Formula; Symmetry; Method; Remark; Mixing enthalpy with respect to Fmmm K2Pt3Te4 and Fmmm K2Pd3Te4 [meV atom⁻¹]
K2PdPt2Te4; Fmmm, #69; PBEsol; doubtful: the cell and its end members may not have kept one structure; 2.940